Crystal; Space group; Theory; Remark; Volume [Å^3/atom]
Cr3Fe3Ge2 (chromium iron germanide); No. 155; MS-B86bl; doubtful; 11.8
NaTl3Be2Cl8 (sodium thallium beryllium chloride); No. 164; r2SCAN+rVV10; -; 24.9
Y3Pd intermetallic; No. 62; r²SCAN; -; 28.3
ScFeCa3Si3O12; No. 206; r2SCAN+U; -; 11.2
Ca2AuZn3 intermetallic; No. 69; r²SCAN; -; 21.7
ZrGaSi; Cmcm; r²SCAN; -; 17.4
Ta7W intermetallic; No. 65; EAM (force field); -; 17.7
ordered In0.5Ga0.5N; No. 115; r²SCAN; -; 13.4